Computed values

Cu<sub>2</sub>RuY<sub>8</sub> (No. 12); r2SCAN meta-GGA; yttrium 4d occupation number per atom: 2.1; barycentre of the filled part of the Y 4d band referenced to the Fermi energy: -1.31 eV; ruthenium 4d occupation number per atom: 7.5; barycentre of the filled part of the Ru 4d band referenced to the Fermi energy: -1.86 eV; copper 3d occupation number per atom: 9.6; barycentre of the filled part of the Cu 3d band referenced to the Fermi energy: -3.16 eV
K2NiF4-type MgRb<sub>2</sub>F<sub>4</sub>, uniaxial strain ε = +2% along [100]; AM05; strain energy per atom: 1.053 meV atom⁻¹; σ<sub>uniaxial</sub> (tensile > 0): 1.194 GPa
Ti<sub>2</sub>PbO<sub>6</sub> (No. 12); r2SCAN meta-GGA; magnetic moment per atom: 0.00 μB/atom
Ga<sub>3</sub>Y<sub>6</sub>Mg<sub>2</sub>Si (No. 107); DFT (PBEsol); polycrystalline longitudinal elastic wave velocity v<sub>l</sub>: 4.486 km/s; polycrystalline transverse sound velocity: 2.418 km/s; θ<sub>D</sub>^el: 282.1 K
NaI3O8 (P-4), Cl on O's site, site 4h at 0.27 0.43 0.79; r2SCAN with HSE06 band edges; spectral width of the emission at room temperature (h⁺ capture, initial q = -1): 0.57 eV
Ga<sub>2</sub>Mn (No. 123), (1 0 0)-oriented surface; RPBE; adsorption energy of atomic hydrogen at the GGA-RPBE level: -0.27 eV; adsorption energy of atomic nitrogen at the GGA-RPBE level: -0.09 eV; RPBE adsorption energy difference E<sub>ads</sub>(H) − E<sub>ads</sub>(N): -0.18 eV
RuSeS (No. 31); r2SCAN meta-GGA; zz component of the Ru electric-field-gradient tensor in its principal axis system: 4.71 ×10²¹ V/m²; electric field gradient asymmetry η at the ruthenium nucleus: 0.90; magnitude of e²qQ/h at the Ru site: 52.4 MHz; highest zero-field quadrupole resonance frequency of the Ru nuclei: 14.1 MHz; zz component of the Se electric-field-gradient tensor in its principal axis system: 32.5 ×10²¹ V/m²; electric field gradient asymmetry η at the selenium nucleus: 0.23
diamond-cubic Ge (Fd-3m), Sn on Ge's site next to interstitial H; HSE06 hybrid DFT; trap level E<sub>t</sub> − E<sub>v</sub> (+/-): 0.41 eV; trap depth E<sub>c</sub> − E<sub>t</sub> (+/-): 0.34 eV
V<sub>2</sub>BaO<sub>6</sub> (No. 21); DD-r2SCANH with spin-orbit coupling; calculated band-gap energy: 5.62 eV
In<sub>2</sub>Zn<sub>2</sub>Ba (No. 129); r2SCAN meta-GGA; wavelength of the dip in reflectivity: 520 nm; minimum reflectance of the dip: 52 %
ordered Cd<sub>0.5</sub>Zn<sub>0.5</sub>O (No. 8), neutral vacant O site (Va<sub>O</sub>) (site 7 of 8), relative to the pure elements, supercell of 32 atoms; HSE06 hybrid DFT (remark: doubtful: it includes the strain energy of another functional's geometry); formation energy E<sub>f</sub>: 2.28 eV
NdHg(100)/monoclinic Ga<sub>2</sub>O<sub>3</sub>(100) interface; r2SCAN+rVV10 (remark: this method failed a lab check: work of separation); ideal work of separation (W<sub>sep</sub>): 2.06 J/m2
AgMn<sub>4</sub>C<sub>2</sub>As (No. 187); HSE06 hybrid DFT; magnetic moment per atom: 1.78 μB/atom
TaNaS<sub>3</sub> (No. 62), 3 GPa; PET-OMat-S (machine-learned potential); cell volume per atom: 20.0 Å^3/atom
MnSrCs<sub>2</sub>Br<sub>6</sub> (No. 164); DFT (PBEsol); formation energy from the elements: -1.72 eV atom⁻¹
perovskite MnGdO<sub>3</sub>; r2SCAN+U; Curie point: 141 K; magnetic transition temperature (MFA): 212 K; T<sub>CW</sub>: 1.8 K; width of the magnon spectrum: 58 meV; magnon stiffness: 94 meV Å²; exchange constant A: 1.9 pJ/m [expt.: Curie-Weiss temperature = -34.4 K (orthorhombic perovskite, polycrystal, Curie-Weiss fit of susceptibility)]
Nb<sub>3</sub>TiO<sub>6</sub> (No. 148), N on the O site (N<sub>O</sub>), Wyckoff site 18f, x = 0.03, y = 0.21, z = 0.67, optimal growth conditions for forming this defect; r2SCAN with HSE06 band edges; E<sub>form</sub> (E<sub>F</sub> at midgap): 0.87 eV
Li2Tl2STe3 (C2); DFT (PBEsol); effective mass of electrons: 0.14 m0
Ca2CuZn4Ga3 (P-4m2); r2SCAN meta-GGA (remark: metallic, and in good metals electrons carry most of the heat); Pugh's ratio B/G: 2.53; longitudinal speed of sound: 4.32 km/s; transverse elastic wave velocity v<sub>t</sub>: 2.20 km/s; v<sub>m</sub>: 2.47 km/s; Debye temperature θ<sub>D</sub>: 278 K; minimal lattice thermal conductivity (k<sub>min</sub>): 0.70 W m⁻¹ K⁻¹
Ir<sub>6</sub>CrW (No. 187); r2SCAN+SOC; magnetic anisotropy constant K: -3.77 MJ/m³; MAE: -2.7 meV per magnetic atom; spin part of the magnetisation: 0.15 T
CuCdO2 (P2/c); HSE06 hybrid DFT; formation energy from the elements: -0.84 eV atom⁻¹
FeNbB (No. 62); r2SCAN+SOC; μ<sub>orb</sub> of Fe (spins ∥ b): 0.051 μ_B; Fe orbital moment for magnetization along the c axis: 0.045 μ_B
Cu<sub>2</sub>O (No. 224); r2SCAN meta-GGA; r²SCAN energy gap without spin-orbit interaction: 0.79 eV [expt.: band gap = 2.17 eV (cubic, 298 K)]
EuFr<sub>2</sub>Cl<sub>4</sub> (No. 139); r2SCAN+rVV10; average partial charge on francium by Bader partitioning: 0.88 e; average partial charge on europium by Bader partitioning: 1.56 e; average partial charge on chlorine by Bader partitioning: -0.83 e